Calculated properties

rock-salt EuS [Fm3̄m] / HSE06+D3 / magnetic moment: 7.0 μB per formula unit
Tl₃Sm [Pm3̄m] / r2SCAN meta-GGA (remark: other calculations of this phase find no net moment) / magnetic moment: 6.04 μB per formula unit
BaGe₂NbN₅ [P2₁/c] / r2SCAN meta-GGA / magnetic moment: 0.00 μB per formula unit
SnZnNa₂O₄ [P2/m] / r2SCAN+rVV10 / magnetic moment: 0.00 μB per formula unit
Fe₂ScLiO₄ [P4/mmm] / r2SCAN meta-GGA (remark: another spin order may be lower) / magnetic moment: 6.63 μB per formula unit
TiGaSn [Cmcm] / r2SCAN meta-GGA / magnetic moment: 0.00 μB per formula unit
AuNi₂Mn₂ [P4/mbm] / HSE06 hybrid DFT (remark: another spin order may be lower) / magnetic moment: 9.12 μB per formula unit
CoC [P3̄m1] / r2SCAN+rVV10 (remark: the magnetic order is undecided) / magnetic moment: 1.8 μB per formula unit